Computed values

Calculations on a surface of F–Si(O)–CH2–Si–CH3 dimers strained by +1% with Quantum ESPRESSO (PBE, equivalent core) yield an O 1s core-level shift of -1.07 eV, a Si 2p CLS (left atom) of 1.83 eV and a ΔE_B(Si 2p) of the right atom of 0.49 eV.